Computed values

formula & space group & theory & result \\
\hline
C14H22Cl4N2NiO10 & P-1 & r2SCAN+rVV10 shifted to the HSE06 gap & RI (long-wavelength limit) 1.66; high-frequency dielectric constant ε$_{∞}$ 2.75; n at 589 nm 1.68; optical birefringence (λ → ∞) 0.145; birefringence value (Δn) at λ = 589 nm 0.162; Abbe number 39 \\
SrMg$_{2}$Cu$_{4}$ & I4/mcm & r²SCAN & spectral reflectance R(λ) at 450 nm 58 %; spectral reflectance R(λ) at 550 nm 61 %; spectral reflectance R(λ) at 633 nm 71 %; spectral reflectance R(λ) at 650 nm 73 % \\
Au$_{2}$ZnSn$_{2}$ & P2$_{1}$/m & r²SCAN & EFG V$_{zz}$ (Zn) 6.26 ×10²¹ V/m²; Zn quadrupolar asymmetry parameter η$_{Q}$ 0.36; absolute value of eQV_zz/h at the zinc nucleus 18.5 MHz; highest nuclear quadrupole resonance frequency of zinc 5.41 MHz \\
InSbS$_{3}$ & P2$_{1}$/m & r2SCAN+rVV10 & maximum directional lattice thermal conductivity at room temperature from the Boltzmann transport equation with r2SCAN 1.67 W/m-K \\